Zr2CoRu5B2 [P4/mbm]
functional: r2SCAN
formation energy from the elements: -0.53 eV atom⁻¹